First-principles data

At the PBEsol on HSE06 bands with spin–orbit coupling level, conduction electrons in Zn2TeSe (space group P-4m2) shows an all-valley density-of-states mass m_DOS at room temperature of 0.14 m_e, an effective density of states (300 K) of 0.13 ×10¹⁹ per cm³, a S (model, 1e18 cm⁻³, 300 K) of -220 uV/K, a modeled maximum power factor at room temperature of 7.0 μW/(cm K²), an ε∞ of 6.90 and a static dielectric constant ε0 of 9.7.